GePt2S4Se2 (P3m1) / rev-vdW-DF2 / V/N: 19.7 Å^3/atom